First-principles data

DFT (PBEsol) predicts that Li2TaNbO4 (P-6m2) ((1+1) SL) has a κl,avg (300 K) of 21.85 W m⁻¹ K⁻¹, a κL perpendicular to c at room temperature of 31.14 W m⁻¹ K⁻¹, a phonon thermal conductivity along the c-axis at room temperature of 3.280 W m⁻¹ K⁻¹ and a κl,avg (300 K, no isotope scattering) of 22.11 W m⁻¹ K⁻¹.